Computed values

We ran PBE on La3Ni4 (R-3m) and found that its unit cell volume (hexagonal axes, Z = 3) is 493.9 Å³ and its volume per atom is 23.52 Å³. We ran MACE-MPA-0 (machine-learned potential) on Ni6Ga2Al (C2/m) and found that its unit cell volume (Z = 2) is 212.6 Å³.